MnTi5Te10 (P-1, no. 2) | r2SCAN+rVV10 | elastic constant (C11) 86.5 GPa | elastic constant (C12) 21.5 GPa | elastic constant (C13) 23.2 GPa | elastic constant (C22) 60.5 GPa | elastic constant (C23) 18.6 GPa | elastic constant (C33) 80.3 GPa